formula  system  theory  interlayer binding energy E_b of the two sheets [J m⁻²]
InGaSe2  free-standing 2D crystal, bilayer, 0° twist, Se atop Ga  MACE-MPA-0+D3(BJ) (machine-learned potential)  0.283
PbZnSeTe  free-standing 2D crystal, 180°-twisted bilayer, Se-on-Te stacking  rVV10  0.215
Mg2Ga2S5  free-standing 2D crystal, parallel-stacked bilayer, S on top of S  rVV10  0.205